* Y$_{2}$HgO$_{4}$ in P$\bar{3}$m1, trigonal: r2SCAN shear modulus G 20 GPa, modulus of elasticity 56 GPa
* NiRh$_{6}$Ir in P4/mmm, tetragonal: r2SCAN first-neighbor distance r(Ni–Rh) 2.66 Å, shortest Rh–Rh distance 2.66 Å, first-neighbor distance r(Rh–Ir) 2.67 Å
* C$_{14}$H$_{14}$MnN$_{2}$O$_{5}$S$_{2}$ in C2/c, monoclinic: r²SCAN+rVV10 Pugh's ratio B/G 2.48, longitudinal sound velocity 3.98 km/s, shear sound velocity 2.04 km/s, mean sound velocity v$_{m}$ 2.29 km/s, Debye temperature (Θ$_{D}$) 316 K, minimum lattice thermal conductivity 0.97 W m⁻¹ K⁻¹
* ordered Ta$_{0.25}$Nb$_{0.75}$Co$_{2}$ in P3m1, trigonal: r2SCAN density of states N(E) averaged over approximately E$_{F}$ ± 0.4 eV 1.156 states/eV per atom, spin polarization around the Fermi energy -18.77 %, maximum local spin moment 1.794 μ_B